Simulation summary

- α-Al2O3 (space group R-3c), C on Al's site next to Ga on Al's site: HSE06 (remark: shallow levels aren't counted) highest stable charge state 3 e
- LiZr3Ir4 (space group I4/mmm): r2SCAN EFG tensor eigenvalue V<sub>zz</sub> for Li -0.04 ×10²¹ V/m²
- Rb<sub>3</sub>RhH<sub>6</sub> (space group Fm-3m, #225), at p = 3 GPa: HSE06+BSE reflectance at 589 nm 10.93 %, index of refraction at 589 nm 1.988
- Sc<sub>3</sub>InO (space group Pm-3m, #221): r²SCAN+rVV10 theoretical band gap E<sub>g</sub> 0.00 eV
- Zr<sub>6</sub>PtGa (space group Pm-3, #200): r2SCAN L* 87, CIE 1976 a* coordinate -1, b* coordinate in CIELAB colour space 11, chroma in the CIE L*a*b* colour space 11
- Na<sub>5</sub>GaGe<sub>2</sub> (space group P2<sub>1</sub>/m, #11): r2SCAN stiffness coefficient c<sub>11</sub> 37.5 GPa, stiffness coefficient c<sub>12</sub> 6.5 GPa, stiffness coefficient c<sub>13</sub> 18.4 GPa, stiffness coefficient c<sub>22</sub> 50.0 GPa, stiffness coefficient c<sub>23</sub> 3.6 GPa, stiffness coefficient c<sub>33</sub> 53.3 GPa
- AgIn<sub>5</sub>, (110)-oriented slab, thickness: approx. 9 Å: v2-sregTM electron work function 4.07 eV
- AuSbO4 (space group Cc): r²SCAN shifted to the HSE06 gap theoretical absorption onset energy minus bandgap 0.24 eV, direct-transition absorption onset at α = 10 × 10⁴ cm⁻¹ 2.26 eV, coefficient of direct absorption for 589 nm light 1.5 per μm, ideal solar cell efficiency for a 0.5 μm thick absorber with direct absorption only 19.0 %
- fluorite ceric oxide: r²SCAN0 optical dielectric constant 5.34 [experiment: electronic permittivity = 5.31 (fluorite)]
- Pb<sub>5</sub>ZrTi<sub>4</sub>O<sub>15</sub> (PZT 20/80) (space group Cmm2, #35), niobium replacing titanium, 4e site (0, 0.1, 0.45): HSE06 (remark: further charges may be stable) transition level ε(+1/0) measured from the VBM 3.10 eV, transition level ε(+1/0) measured down from the CBM 0.11 eV
- Ru<sub>2</sub>P–β-Ga<sub>2</sub>O<sub>3</sub> (001) interface: r²SCAN with HSE06 band edges (remark: this method failed its lab check) n-type Schottky barrier height 1.14 eV, p-type Schottky barrier height 3.04 eV
- ZnLa<sub>3</sub>O (space group Pm-3m, #221), constrained to the MgLa<sub>3</sub>O lattice: SG4 (remark: without LO-TO splitting) highest-frequency Γ mode without LO–TO splitting 344 cm⁻¹
- PdPt4 (space group C2/m), -0.5% uniaxial strain along [010]: EAM (force field) strain-induced change in total energy 0.241 meV/atom, uniaxial stress σ (positive in tension) -1.004 GPa
- SmBi2O4I (space group P4/mmm), electrons: HSE06 thermopower S with 1e+18 carriers/cm³ at 900 K -464 uV/K, thermopower S with 1e+19 carriers/cm³ at 900 K -270 uV/K, thermopower S with 1e+20 carriers/cm³ at 900 K -107 uV/K
- AlMoO<sub>4</sub> (space group Cmmm, #65): r²SCAN+U EFG tensor eigenvalue V<sub>zz</sub> for Al -1.21 ×10²¹ V/m², EFG asymmetry (Al) 0.96, magnitude of the Al quadrupole coupling constant 4.29 MHz, highest NQR transition frequency for Al 1.14 MHz, EFG tensor eigenvalue V<sub>zz</sub> for Mo -2.18 ×10²¹ V/m², EFG asymmetry (Mo) 0.03
- rock-salt BaO (space group Fm-3m): LDA mean atomic volume 20.4 A^3/atom
- Mg<sub>4</sub>Pd<sub>2</sub>Zn<sub>3</sub> (space group P-3m1, #164): r2SCAN density of states at the Fermi level 0.27 per eV per atom
- MgGa2TeS6 (space group C2/c): r²SCAN shifted to the HSE06 gap theoretical absorption onset energy minus bandgap 0.10 eV, direct-transition absorption onset at α = 10 × 10⁴ cm⁻¹ 2.72 eV, coefficient of direct absorption for 589 nm light 0.00 per μm, ideal solar cell efficiency for a 0.5 μm thick absorber with direct absorption only 14.0 %
- Eu<sub>2</sub>(CN<sub>2</sub>)Cl<sub>2</sub> (space group C2/m, #12): HSE06 theoretical band gap E<sub>g</sub> 3.13 eV
- K2Mg2AsSb (space group P4mm): PBEsol mean atomic volume 28.6 A^3/atom
- BeO (beryllium monoxide) (space group P4<sub>2</sub>/mnm, #136), +4.5% strain applied along the [100] axis: LDA static dielectric constant κ 6.9 [experiment: unstrained BeO (P63mc): static permittivity = 6.5 (298 K)]
- RbTbSe<sub>2</sub> (space group R-3m, #166), T = 300 K: r²SCAN+rVV10 cubic anharmonic force as a percentage of the harmonic force at classical thermal displacements 21, percentage of the inverse lifetime of heat-carrying phonons due to four-phonon collisions 9, Wigner coherence term as a percentage of total κ<sub>L</sub> 2
- MgCd2Hg2Te5 (space group Imm2), (010) surface, 6.9 Å film: MACE-MPA-0 (machine-learned potential) surface energy γ 0.17 J m⁻²
- CrAu<sub>3</sub> (space group Pm-3m, #221), parallel spins: r2SCAN DOS within ~0.4 eV of E<sub>F</sub> 0.359 states/eV per atom, degree of spin polarisation around E<sub>F</sub> 7.92 %, highest spin moment of any atom 3.926 Bohr magnetons